With DFT-r2SCAN, we obtain for CCsN₅O₂ [C2/c] a minimum oxygen–nitrogen bond distance d_min of 1.22 Å, a nearest-neighbour N–N distance of 1.32 Å, a minimum carbon–nitrogen bond distance d_min of 1.33 Å and a minimum cesium–oxygen bond distance d_min of 3.13 Å.
With DFT-r2SCAN, we obtain for Ru₇Sb₆Yb₄ [Im-3m] a minimum ruthenium–antimony bond distance d_min of 2.71 Å and a minimum ytterbium–ruthenium bond distance d_min of 3.06 Å.
Calculations on C₃Cr₂Lu₂ [C2/m] with DFT-r2SCAN yield a minimum chromium–carbon bond distance d_min of 1.89 Å and a minimum lutetium–carbon bond distance d_min of 2.36 Å.
With DFT-r2SCAN, we obtain for Ag₂F₆RhTl [R-3] a minimum rhodium–fluorine bond distance d_min of 1.98 Å, a minimum silver–fluorine bond distance d_min of 2.33 Å and a minimum thallium–fluorine bond distance d_min of 2.67 Å.
With DFT-r2SCAN, we obtain for Mg₂Pd₂ScZn₂ [C2/m] a minimum palladium–zinc bond distance d_min of 2.61 Å, a minimum magnesium–palladium bond distance d_min of 2.74 Å and a minimum scandium–palladium bond distance d_min of 2.77 Å.
With DFT-r2SCAN, we obtain for Ir2AuZn3 [Cmmm] a minimum iridium–zinc bond distance d_min of 2.59 Å and a minimum gold–zinc bond distance d_min of 2.63 Å.
With DFT-r2SCAN, we obtain for Ag₆In₂Mg [P4₂/mnm] a minimum silver–indium bond distance d_min of 2.88 Å and a minimum magnesium–silver bond distance d_min of 2.91 Å.
Calculations on La2MgAg4Zn3 [P-4m2] with DFT-r2SCAN yield a minimum silver–zinc bond distance d_min of 2.62 Å, a minimum magnesium–silver bond distance d_min of 2.73 Å and a minimum lanthanum–zinc bond distance d_min of 3.29 Å.
Calculations on Ba₂NpO₆Sr [P2₁/c] with DFT-r2SCAN yield a minimum neptunium–oxygen bond distance d_min of 2.06 Å, a minimum strontium–oxygen bond distance d_min of 2.46 Å and a minimum barium–oxygen bond distance d_min of 2.67 Å.
With DFT-r2SCAN, we obtain for LiN₄Ti₃ [Cmmm] a minimum titanium–nitrogen bond distance d_min of 2.05 Å and a minimum lithium–nitrogen bond distance d_min of 2.10 Å.
Calculations on AlCu₂Sr₂ [R-3m] with r²SCAN+rVV10 yield a minimum copper–aluminum bond distance d_min of 2.48 Å and a minimum strontium–copper bond distance d_min of 2.97 Å.
Calculations on BaCuDy₂O₅ [Pnma] with r²SCAN+U yield a minimum copper–oxygen bond distance d_min of 1.98 Å, a minimum dysprosium–oxygen bond distance d_min of 2.27 Å and a minimum barium–oxygen bond distance d_min of 2.61 Å.
With DFT-r2SCAN, we obtain for Ag₂Au₅Mg₂ [P-1] a minimum magnesium–gold bond distance d_min of 2.80 Å, a nearest-neighbour Au–Au distance of 2.83 Å and a nearest-neighbour Ag–Ag distance of 2.84 Å.
With DFT-r2SCAN, we obtain for ordered Mg₀.₅Zn₀.₅O [P3m1] a minimum magnesium–oxygen bond distance d_min of 1.96 Å and a minimum zinc–oxygen bond distance d_min of 1.98 Å.
With DFT-r2SCAN, we obtain for CeMgP₂Pd₅ [P4/mmm] a nearest-neighbour P–P distance of 2.28 Å, a minimum palladium–phosphorus bond distance d_min of 2.41 Å, a minimum magnesium–palladium bond distance d_min of 2.81 Å, a nearest-neighbour Pd–Pd distance of 2.81 Å and a minimum cerium–phosphorus bond distance d_min of 3.13 Å.
Calculations on Zr5TiCo6 [C2/m] with DFT-r2SCAN yield a minimum titanium–cobalt bond distance d_min of 2.51 Å and a minimum zirconium–cobalt bond distance d_min of 2.56 Å.
With r²SCAN+rVV10, we obtain for C₉H₈N₄ [P4₂/n] a minimum carbon–hydrogen bond distance d_min of 1.09 Å, a minimum carbon–nitrogen bond distance d_min of 1.17 Å and a nearest-neighbour C–C distance of 1.54 Å.
Calculations on AuZnZr [P6₃/mmc] with DFT-r2SCAN yield a minimum gold–zinc bond distance d_min of 2.64 Å and a nearest-neighbour Zr–Zr distance of 2.91 Å.
With DFT-r2SCAN, we obtain for Au₂SbSr [Cmcm] a nearest-neighbour Au–Au distance of 2.83 Å, a minimum gold–antimony bond distance d_min of 2.93 Å and a minimum strontium–gold bond distance d_min of 3.25 Å.
With DFT-r2SCAN, we obtain for Mn₃RuSc₂ [P6₃/mmc] a nearest-neighbour Mn–Mn distance of 2.51 Å, a minimum manganese–ruthenium bond distance d_min of 2.62 Å and a minimum scandium–ruthenium bond distance d_min of 3.00 Å.
Calculations on AgAsCuO₄ [I-4] with DFT-r2SCAN yield a minimum arsenic–oxygen bond distance d_min of 1.70 Å, a minimum copper–oxygen bond distance d_min of 1.95 Å and a minimum silver–oxygen bond distance d_min of 2.37 Å.
With DFT-r2SCAN, we obtain for C₂CaFe₂ [Fddd] a minimum iron–carbon bond distance d_min of 1.89 Å and a minimum calcium–carbon bond distance d_min of 2.66 Å.
With r²SCAN+rVV10, we obtain for AgCa₂Te₄Y [P2/m] a minimum silver–tellurium bond distance d_min of 3.06 Å, a minimum yttrium–tellurium bond distance d_min of 3.07 Å and a minimum calcium–tellurium bond distance d_min of 3.13 Å.
Calculations on Hf₃NiSi₃ [C2/m] with DFT-r2SCAN yield a minimum nickel–silicon bond distance d_min of 2.25 Å, a nearest-neighbour Si–Si distance of 2.40 Å and a minimum hafnium–silicon bond distance d_min of 2.67 Å.